Simulation summary

| Formula | Space group | Theory | Remark | net spin moment [Bohr magnetons per atom] |
|---|---|---|---|---|
| MnFeSiO4 | Cmc21 | r2SCAN+U | the magnetic order is undecided | 0.57 |
| tetragonal FePt2Zn | I4/mmm | r²SCAN | - | 0.99 |
| monoclinic Ba3VO3(BO3) | P21 | r²SCAN | - | 0.00 |
| orthorhombic Mg2Ga2Al | Fdd2 | r²SCAN | - | 0.00 |
| rhombohedral P2O3S2 | R3 | r²SCAN | - | 0.00 |
| monoclinic GdWB3 | P21/m | r²SCAN | - | 0.00 |
| YRhAl | Pnma | GGA-PBE | - | 0.00 |
| monoclinic CaY2Te4 | C2/m | r2SCAN+rVV10 | - | 0.00 |
| monoclinic HgC2H6 | P21/c | r2SCAN+D4 | - | 0.00 |
| orthorhombic SrCuAlS3 | Cmcm | r2SCAN+rVV10 | - | 0.00 |
| orthorhombic LaAuZnGe | Cmcm | r²SCAN | - | 0.00 |
| orthorhombic K2SiP2 | Ibam | r2SCAN+rVV10 | - | 0.00 |
| NaTlFe2O6 | P21 | r2SCAN+U | - | 0.00 |
| monoclinic CdP4 (cadmium tetraphosphide) | P21/c | r2SCAN+rVV10 | - | 0.00 |
| tetragonal BaMnSbF | P4/nmm | r2SCAN+rVV10 | - | 0.00 |
| tetragonal CsAgCl2 | - | HSE | - | 0.00 |